Calculations on a-Si$_{0.379}$C$_{0.621}$:H (34 at.% H, ρ = 1.830 g/cm³) with r2SCAN+rVV10 (remark: a learned potential made the glass) yield a Young's modulus (Y) of 103.046 GPa, an average distance between bonded atoms of 1.856 Å, an energy of formation of 0.072 eV/atom and a pressure of -3.089 GPa.